Simulation summary

Mg$_6$Be$_{24}$Se$_{25}$S$_5$ (Pm, no. 6) by r2SCAN+rVV10, harmonic -> vibrational contribution to the entropy at 298 K using the r²SCAN functional 1350 J/(mol K), r2SCAN Mg-projected mean phonon frequency ⟨ω⟩ 236 1/cm, force constant averaged over Mg atoms (DFT, r2SCAN with dispersion) 88 N/m